{"compound": "crystalline Rh3Al on amorphous ZrO2", "method": "r²SCAN", "remark": "a learned potential made the glass; this method failed its lab check", "EWF [eV]": 4.662}
{"compound": "rock-salt TiO", "method": "r²SCAN", "G [GPa]": 72, "Young modulus [GPa]": 192}
{"compound": "orthorhombic intermetallic Mg3GaSn2", "space_group": "Cmmm, no. 65", "method": "r²SCAN", "CIELAB lightness L*": 90, "redness (a*)": -2, "color parameter b*": -3, "metric chroma C*ab": 3}
{"compound": "orthorhombic intermetallic La6IrZn5", "space_group": "Cmmm, no. 65", "method": "r²SCAN", "N_5d(EF) of La in states/(eV·La atom)": 1.00, "N_4f(EF) of La in states/(eV·La atom)": 0.13, "N_5d(EF) of Ir in states/(eV·Ir atom)": 0.28, "N_3d(EF) of Zn in states/(eV·Zn atom)": 0.014}
{"compound": "TmZnAlGe2", "space_group": "P3m1", "method": "r²SCAN", "remark": "4f moments left out", "net magnetization [μ_B/atom]": 0.00}
{"compound": "monoclinic calcium manganese tantalum oxide Ca2MnTaO6", "space_group": "P2_1/m, no. 11", "method": "r2SCAN with the gap of HSE06, with independent particles", "imaginary part of the film's refractive index at 248 nm": 0.24, "n_film(248 nm)": 2.33}
{"compound": "orthorhombic intermetallic Zr5Tl", "space_group": "Amm2, no. 38", "method": "AM05", "remark": "doubtful: it includes the strain energy of another functional's geometry", "formation enthalpy [eV per atom]": -0.02}
{"compound": "grumiplucite (Bi2HgS4)", "space_group": "C2/m", "system": "electrons", "method": "HSE06+SOC", "peak τ-scaled power factor σS²/τ at room temperature [×10¹⁰ W/(m K² s)]": 3.6, "peak τ-scaled power factor σS²/τ at 600 K [×10¹⁰ W/(m K² s)]": 8.9, "peak τ-scaled power factor σS²/τ at 900 K [×10¹⁰ W/(m K² s)]": 14}